Formula, Theory, Remark, Result
glassy Ge21Te35S44, r2SCAN+rVV10, a learned potential made the glass; the alloy has partly unmixed, mean Born charge (Ge) 2.75 e; mean Born charge (S) -1.50 e; mean Born charge (Te) 0.22 e
glassy Ge20Sb22Se43S15, r2SCAN+rVV10, a learned potential made the glass, mean Born charge (Ge) 2.42 e; mean Born charge (S) -2.04 e; mean Born charge (Sb) 2.64 e; mean Born charge (Se) -1.75 e
glassy Sb33Te35Se32, r2SCAN+rVV10, a learned potential made the glass, mean Born charge (Sb) 3.61 e; mean Born charge (Se) -2.52 e; mean Born charge (Te) -1.11 e
glassy 68.3SiO2·18.3La2O3·9.8MgO·3.7K2O, r2SCAN+rVV10, a learned potential made the glass, mean Born charge (K) 1.23 e; mean Born charge (La) 3.91 e; mean Born charge (Mg) 2.03 e; mean Born charge (O) -1.90 e; mean Born charge (Si) 3.18 e
glassy 43.9Ga2O3·41.7SnO2·14.4HfO2, r2SCAN+rVV10, a learned potential made the glass, mean Born charge (Ga) 3.06 e; mean Born charge (Hf) 4.80 e; mean Born charge (O) -2.07 e; mean Born charge (Sn) 4.03 e
glassy 69.7SiO2·12.4Al2O3·18CaO, r2SCAN+rVV10, a learned potential made the glass, mean Born charge (Al) 2.69 e; mean Born charge (Ca) 2.35 e; mean Born charge (O) -1.69 e; mean Born charge (Si) 3.15 e
glassy 82.4TiO2·17.6Nb2O5, r2SCAN+rVV10, a learned potential made the glass, mean Born charge (Nb) 6.39 e; mean Born charge (O) -2.61 e; mean Born charge (Ti) 5.34 e
glassy 53.8La2O3·34.9Ta2O5·11.3BaO, r2SCAN+rVV10, a learned potential made the glass, mean Born charge (Ba) 2.85 e; mean Born charge (La) 4.22 e; mean Born charge (O) -2.47 e; mean Born charge (Ta) 5.40 e